{"compound": "SrNi2O4", "space_group": "P21/m", "system": "double counting: following, kelvin: 600", "method": "PBEsol+DMFT at 600 K, paramagnetic", "PM-phase electronic gap within DMFT [eV]": 0.0, "largest long-lived local moment of the paramagnet along a single axis from dynamical mean-field theory [Bohr magnetons]": 1.10, "max. local √⟨m_z²⟩ (DMFT) [Bohr magnetons]": 1.51}